Calculated properties

Within the study of a defect in HSE06 (on r2SCAN's structures), a F-on-O substitution in Na₄SiO₄ (tetrasodium silicate) [P1̄, No. 2] is found to have a depth of the donor level below the conduction band minimum calculated with HSE06 of 0.76 eV, an acceptor transition level of the defect above the valence band maximum (HSE06) of 4.28 eV and a HSE06 trap depth of the deepest defect level, relative to the nearest band edge of 0.76 eV.